Calculated properties

monoclinic lithium carbonate by r2SCAN -> cell volume (24 atoms) 231.1 Å³, volume per atom 9.630 Å³
alpha-Na2PtO3 (space group C2/c) by r2SCAN -> conventional cell volume (Z = 8) 536.6 Å³
Al2AsSb (space group Pmm2) by r2SCAN -> volume of the conventional unit cell 312.4 Å³, number of atoms in the cell 12
Li2ZnF4 (space group C2/m) by r2SCAN+rVV10 -> cell volume 156.8 Å³, number of formula units Z 2
GeO4Sn (space group Pmn21, no. 31) by PBE -> unit-cell volume 133.9 Å³, number of formula units Z 2, volume per atom 11.15 Å³
AgO3Pt (space group Cmmm, no. 65) by HSE06 -> volume of the conventional unit cell 237.8 Å³, number of atoms in the cell 20
Mg4ReN4 (space group P-43m) by PBEsol -> unit cell volume (Z = 1) 111.9 Å³
Cd2Si2PSb3 (space group C2) by MACE-MPA-0 (machine-learned potential) -> cell volume V 454.5 Å³, number of atoms in the cell 16, volume per atom 28.41 Å³
GeN2Sr (space group I-42d, no. 122) by r2SCAN -> cell volume V (Z = 4) 229.3 Å³
CoIrRu6 (space group Pm-3, no. 200) by PBEsol -> unit cell volume 107.7 Å³, number of formula units Z 1
BaSeTe (space group Fmmm, no. 69) by PET-OMat-S (machine-learned potential) -> volume of the conventional unit cell (Z = 8) 875.2 Å³, volume per atom 36.47 Å³
Cd2P4SiSn (space group I-4, no. 82) by r2SCAN -> unit cell volume 372.8 Å³, number of formula units Z 2